Calculated properties

When dialuminum trisulfide in R-3c is calculated with DFT (r2SCAN), the crystallographic density Dx is 2.89 g cm⁻³ and the E_coh is 4.42 eV per atom. Experiment gives it a density of 2.36 g/cm³ (γ). Experiment gives Al2S3 (P61) a cohesive energy of 4.59 eV per atom (heats of formation).

We ran r2SCAN+rVV10 on Eu2H3I in P-3m1 and found that its crystallographic density Dx is 6.66 g cm⁻³, its energy relative to competing phases is -5 meV/atom and its E_coh is 3.24 eV per atom.

When KBe2F5 in P321 is calculated with r2SCAN+rVV10, the crystallographic density Dx is 2.54 g cm⁻³, the energy relative to competing phases is 5 meV/atom and the E_coh is 5.09 eV per atom.

We ran r2SCAN+U on BiCo2F9 in C2 and found that its crystallographic density Dx is 5.02 g cm⁻³ and its energy relative to competing phases is 44 meV/atom.